Computed values

We ran r2SCAN meta-GGA on Zn2ScPd2 (C2/m) and found that its mean distance from the Zn site to its 14 nearest neighbours is 2.972 Å.